Calculated properties

When Ga7PSb6 (I-4m2) is calculated with DFT-PBEsol, the volume of the conventional unit cell is 762.0 Å³ and the number of formula units Z is 2.

We ran DFT-PBE on YPdTlO4 (I4mm) and found that its unit cell volume (Z = 2) is 188.6 Å³.

When Y4BiTe3 (Cmmm) is calculated with DFT-PBEsol, the volume of the conventional unit cell (Z = 2) is 458.5 Å³ and the volume per atom is 28.65 Å³.

When Li2PbSSe2 (Cmc21) is calculated with optB88-vdW, the unit cell volume is 623.0 Å³, the number of atoms in the cell is 24 and the volume per atom is 25.96 Å³.

When BaNdSn2S6 (Pmc21) is calculated with DFT-r2SCAN, the conventional cell volume is 977.6 Å³ and the number of formula units Z is 4.

When cubic cesium germanium bromide is calculated with DFT (LDA), the volume of the unit cell is 157.4 Å³, the number of atoms in the cell is 5 and the volume per atom is 31.47 Å³.

We ran DFT-r2SCAN on TiV4Pt3 (Cmmm) and found that its unit cell volume (16 atoms) is 229.9 Å³.

When In2SeS (Cm) is calculated with SevenNet-l3i5+D3(BJ) (machine-learned potential), the cell volume is 901.9 Å³ and the number of formula units Z is 8.

We ran DFT-PBEsol on Sc3SnC (Pm-3m) and found that its unit cell volume (Z = 1) is 90.18 Å³.

We ran DFT-r2SCAN on Ag (Fm-3m) and found that its unit cell volume is 69.09 Å³, its number of atoms in the cell is 4 and its volume per atom is 17.27 Å³.

We ran EAM (force field) on A15 Ta3Au (Pm-3n) and found that its unit cell volume (8 atoms) is 151.6 Å³.

When ordered CdSe0.5S0.5 (P-4m2) is calculated with Stillinger-Weber (force field), the unit cell volume (4 atoms) is 104.9 Å³.

When CeAu6Si2 (P4/mmm) is calculated with SevenNet-l3i5 (machine-learned potential), the unit cell volume (Z = 1) is 168.6 Å³.

When MgAlBO4 (I-4) is calculated with DFT-r2SCAN, the conventional cell volume (Z = 2) is 142.5 Å³ and the volume per atom is 10.18 Å³.

We ran DFT-PBEsol on Ru3Al5 (P4/mmm) and found that its unit cell volume (Z = 1) is 108.3 Å³.

When PbMgSSe (R3m) is calculated with DFT-PBE, the volume of the unit cell (hexagonal axes, 12 atoms) is 339.0 Å³.

We ran DFT-r2SCAN on HfVO4 (R-3m) and found that its unit-cell volume (hexagonal axes) is 175.0 Å³, its number of atoms in the cell is 18 and its volume per atom is 9.720 Å³.

When ordered Mg0.4Cd0.6Te0.2S0.8 (I-4m2) is calculated with r2SCAN+rVV10, the cell volume is 512.6 Å³ and the number of atoms in the cell is 20.

When post-aragonite strontium carbonate is calculated with MS-PBEl, the unit cell volume (10 atoms) is 124.3 Å³.

When SrAg2SnS4 (I222) is calculated with r2SCAN+rVV10, the volume of the conventional unit cell (16 atoms) is 375.4 Å³.

When Ga2AlN2As (P3m1) is calculated with DFT-PBEsol, the unit cell volume is 85.33 Å³ and the number of formula units Z is 1.

We ran DFT-PBEsol on CdMg2ZnTe4 (Pmm2) and found that its unit cell volume is 257.3 Å³ and its number of atoms in the cell is 8.

We ran DFT-PBE on AlTaO4 (aluminum tantalate) (P-4m2) and found that its volume of the unit cell (6 atoms) is 60.59 Å³.

When Nb5V2Mo4 (C2/m) is calculated with DFT-r2SCAN, the unit cell volume is 356.6 Å³ and the number of atoms in the cell is 22.

When MgNbO3 (P-1) is calculated with DFT-r2SCAN, the volume of the unit cell is 110.7 Å³, the number of formula units Z is 2 and the volume per atom is 11.07 Å³.

When Ce2Ir3Si5 (Ibam) is calculated with DFT-r2SCAN, the cell volume V is 680.8 Å³ and the number of formula units Z is 4.

We ran GFN1-xTB (tight binding) on MoWNb2S4Se4 (Pmm2) (remark: doubtful: it relaxed to a cell whose proportions differ from the given one's by over 8%) and found that its volume of the conventional unit cell is 209.6 Å³ and its number of formula units Z is 1.

We ran DFT-HSE06 on Ni5Sb (Cmmm) and found that its volume of the conventional unit cell is 141.1 Å³ and its number of atoms in the cell is 12.

When TiTa2NbC4 (Cmmm) is calculated with DFT-PBEsol, the conventional cell volume is 171.3 Å³, the number of atoms in the cell is 16 and the volume per atom is 10.71 Å³.

We ran BLYP on CdHg2Te3 (P-3m1) and found that its volume of the unit cell is 182.5 Å³, its number of formula units Z is 1 and its volume per atom is 30.41 Å³.

We ran DFT-r2SCAN on fluorite-type cobalt disilicide and found that its unit cell volume (Z = 4) is 150.4 Å³ and its volume per atom is 12.53 Å³.

We ran vdW-DF-cx on NaCuC2 (P4/mmm) and found that its volume of the unit cell (Z = 1) is 68.75 Å³.